[WC] CoRu2Al3 (P-3m1, trigonal): unit-cell volume = 76.49 Å³, number of atoms in the cell = 6, volume per atom = 12.75 Å³